HSE06 hybrid DFT gives WMoRu5Ir (C2) (remark: doubtful: it includes the strain energy of another functional's geometry) a relative energy E_rel (reference: Amm2 ordering) of 0.326 meV per atom.
r²SCAN+rVV10 predicts that PbSnTe2 (P-1) (ordered, space group P-1) (remark: doubtful: it includes the strain energy of another functional's geometry) has a relative energy E_rel (reference: Amm2 ordering) of 2.372 meV per atom.